Formula; Symmetry; Method; Result
palmierite-type Ba3P2O8; -; SevenNet-l3i5+D3(BJ) (machine-learned potential); cell volume (hexagonal axes, Z = 3) 581.2 Å³
rhombohedral CoCu; R-3m; DFT (PBEsol); cell volume (hexagonal axes, Z = 3) 65.75 Å³
orthorhombic Cd3S2Se; Fdd2; DFT (r2SCAN); cell volume (96 atoms) 2542 Å³
cubic HfO2; Fm-3m; SCAN; "cell volume 128.1 Å³; number of formula units Z 4; volume per atom 10.67 Å³"
trigonal GaB7N8; P3m1; DFT (r2SCAN); "cell volume (Z = 1) 104.8 Å³; volume per atom 6.549 Å³"
tetragonal BeZnTe2; P-4m2; PET-OMat-S (machine-learned potential); "cell volume 104.1 Å³; number of formula units Z 1"
monoclinic AuCrF7; P21; r²SCAN+U+rVV10; "cell volume 245.0 Å³; number of atoms in the cell 18"
Pb2SnCd2Te5; R3m; DFT (PBEsol); cell volume (hexagonal axes, Z = 3) 907.5 Å³
rhombohedral MgCd6Se5Te2; R3m; hybrid DFT (HSE06); "cell volume (hexagonal axes, Z = 3) 1278 Å³; volume per atom 30.43 Å³"
tetragonal ZrVZn4; P4/mmm; DFT (r2SCAN); "cell volume 92.52 Å³; number of formula units Z 1"
cubic HfSiO4 (hafnium silicate); F-43m; optB86b-vdW; cell volume (Z = 4) 556.8 Å³
tetragonal MnFe2Ni2; I4mm; SevenNet-l3i5 (machine-learned potential); cell volume (10 atoms) 106.9 Å³
CuCd2GaSe4; I-4; SevenNet-l3i5 (machine-learned potential); "cell volume (16 atoms) 417.4 Å³; volume per atom 26.09 Å³"
Ag; Fm-3m; revPBE; "cell volume 73.49 Å³; number of atoms in the cell 4"
trigonal KGeO6I; P312; optB86b-vdW; "cell volume (Z = 1) 133.8 Å³; volume per atom 14.87 Å³"
MgCu2-type lanthanum dialuminide; -; DFT (PBEsol); "cell volume 523.3 Å³; number of atoms in the cell 24; volume per atom 21.81 Å³"